C₃H₁₉NNa₂O₁₂P₂ [P-1]; r2SCAN+rVV10; field gradient Vzz (N) 2.77 ×10²¹ V/m²; field gradient's asymmetry (N) 0.27; quadrupole coupling size (N) 1.37 MHz; highest NQR line (N) 1.12 MHz
SrYAlGa₃ [R3m]; r2SCAN+D3(BJ); density of states within about 0.4 eV of the Fermi level 0.447 states/eV per atom; energy of mixing from SrYAl4 and SrYGa4 in the F-43m structure -11.44 meV/atom
Cr₂GeVTe₆ [R3]; r2SCAN+rVV10; states at the Fermi level 0.37 per eV per atom
Au₂ZnSiS₂Se₂ [C2]; GGA-PBEsol; energy of formation -0.3 eV/atom
Ca5Sb3Cl [P63/mcm]; r2SCAN+rVV10; bulk modulus 45 GPa
ZnAlON [Pmc2₁]; r2SCAN+SOC; undoped conductivity over relaxation time (a, 900 K) 0.00061 ×10¹⁸ per Ω m s; undoped conductivity over relaxation time (b, 900 K) 0.00035 ×10¹⁸ per Ω m s; undoped conductivity over relaxation time (c, 900 K) 0.00037 ×10¹⁸ per Ω m s
In₂TiO₅ (indium titanate) [Pnma], (001) slab, outermost layer O, subsurface O and Ti, from the bulk band edges; r²SCAN; surface electron affinity 5.1 eV
LaYNiCu [Amm2], (110) slab, 8.5 Å thick; r2SCAN-L; density of states within about 0.2 eV of the Fermi level 1.081 states/eV per atom
Ca3Si2As4 [P21/c], (10-1) surface, ending in Si over SiAs, from the bulk band edges; r²SCAN; surface ionization energy 4.3 eV
Rb₃CaY₃Te₇ [R3m]; HSE06; calculated least direct gap 1.68 eV; calculated band gap with spin-orbit coupling 0.88 eV
UFeAl2 [Cmcm]; r²SCAN; volume 17 Å³/atom
SbTe5 [P2/m], 121Sb Mössbauer spectrum; r2SCAN+rVV10; isomer shift against InSb (Sb) -4.87 mm/s; quadrupole coupling (Sb) -3.05 mm/s; field gradient Vzz (Sb) 6.95 ×10²¹ V/m²; field gradient's asymmetry (Sb) 0.58